1. BiSb3 in R-3m, neutral Bi vacancy, Bi-rich limit: r2SCAN+rVV10 defect formation energy 1.3 eV
2. Sn3O4 in Pbam, neutral O vacancy (site 2 of 2), 42-site supercell, μ_Sn at the Sn-rich limit: DFT-r2SCAN defect formation energy 1.6 eV
3. CrSi2 in Fddd, neutral Cr vacancy, 36-site supercell, μ_Si at the Si-rich limit: N12 defect formation energy 1.3 eV
4. In2Al2AsSb3 in P1, neutral As interstitial, 32-atom cell, from the pure elements: DFT (LDA) (remark: doubtful: it includes the strain energy of another functional's geometry) defect formation energy 1.6 eV